We ran r2SCAN with HSE06's shift on a-Hf0.73Ta0.2Al0.07O2.065 (remark: a learned potential made the glass) and found that its calculated E_Tauc is 4.870 eV and its refractive index at a wavelength of 633 nm is 2.085.
We ran r2SCAN with HSE06's shift on amorphous Zn55Sn33W12 oxide (remark: a learned potential made the glass) and found that its calculated E_Tauc is 3.255 eV and its refractive index at a wavelength of 633 nm is 2.065.
We ran r2SCAN with HSE06's shift on amorphous Hf51Ti28Si14La7 oxide (remark: a learned potential made the glass) and found that its calculated E_Tauc is 4.589 eV and its refractive index at a wavelength of 633 nm is 2.065.
We ran r2SCAN with HSE06's shift on amorphous Ta68Ge24Te8 oxide (remark: a learned potential made the glass) and found that its calculated E_Tauc is 4.538 eV and its refractive index at a wavelength of 633 nm is 2.025.
We ran r2SCAN with HSE06's shift on a-Ta0.69Ba0.18Bi0.13O2.1 (remark: a learned potential made the glass) and found that its calculated E_Tauc is 4.558 eV and its refractive index at a wavelength of 633 nm is 2.057.
When glassy 64Al$_2$O$_3$·25P$_2$O$_5$·11B$_2$O$_3$ is calculated with r2SCAN with HSE06's shift (remark: a learned potential made the glass), the calculated E_Tauc is 6.686 eV and the refractive index at a wavelength of 633 nm is 1.578.
We ran r2SCAN with HSE06's shift on amorphous Hf31Y29Zr26Al14 oxide (remark: a learned potential made the glass) and found that its calculated E_Tauc is 5.351 eV and its refractive index at a wavelength of 633 nm is 2.028.
We ran r2SCAN with HSE06's shift on a-Al0.3Si0.3Mg0.26P0.14O1.66 (remark: a learned potential made the glass) and found that its calculated E_Tauc is 6.32 eV and its refractive index at a wavelength of 633 nm is 1.575.
When a-Si0.59Ba0.18P0.16Ge0.07O1.9 is calculated with r2SCAN with HSE06's shift (remark: a learned potential made the glass), the calculated E_Tauc is 6.330 eV and the refractive index at a wavelength of 633 nm is 1.548.
We ran r2SCAN with HSE06's shift on a-SiYAlOxNy (Si:Y:Al = 75:17:8, O:N = 48:52) (remark: a learned potential made the glass) and found that its calculated E_Tauc is 4.758 eV and its refractive index at a wavelength of 633 nm is 1.868.
We ran r2SCAN with HSE06's shift on a-Ge22Se78 (remark: a learned potential made the glass; this method failed a lab check: Tauc gap, between like materials) and found that its calculated E_Tauc is 1.781 eV.
We ran r2SCAN with HSE06's shift on a-As13Ge42Se45 (remark: a learned potential made the glass; this method failed a lab check: Tauc gap, between like materials) and found that its calculated E_Tauc is 0.947 eV.
We ran r2SCAN with HSE06's shift on amorphous Ta64Ti36 oxide (remark: a learned potential made the glass) and found that its calculated E_Tauc is 4.210 eV and its refractive index at a wavelength of 633 nm is 2.220.
We ran r2SCAN with HSE06's shift on amorphous La56Al27Hf17 oxynitride with 23% N (remark: a learned potential made the glass) and found that its calculated E_Tauc is 3.857 eV and its refractive index at a wavelength of 633 nm is 2.117.
When amorphous Zr64Hf36 oxide is calculated with r2SCAN with HSE06's shift (remark: a learned potential made the glass), the calculated E_Tauc is 5.037 eV and the refractive index at a wavelength of 633 nm is 2.157.